First-principles data

compound & symmetry & functional & result \\
\hline
monoclinic SbAsSe$_3$ & P2$_1$/c, monoclinic & r2SCAN+D4 & exfoliation energy 18.1 meV/Å²; monolayer ionization potential 5.595 eV; areal magnetization of an isolated monolayer 0 μB per nm²; computed offset of the lowest direct gap above the band gap E$_g$ in a free-standing single layer 0.18 eV; computed bulk-to-monolayer band-gap widening 0.58 eV \\
trigonal Sr$_6$N$_3$H$_2$Br & P$\bar{3}$m1, trigonal & r2SCAN & magnitude of e²qQ/h at the Br site 63.5 MHz; highest zero-field quadrupole resonance frequency of the Br nuclei 31.7 MHz \\